With hybrid DFT (HSE06), we obtain for SnGe [Pmna] (remark: doubtful: the k-mesh, or the interpolation on it, may be too coarse) a density of states within about 0.2 eV of the Fermi level of 0.032 states/eV per atom.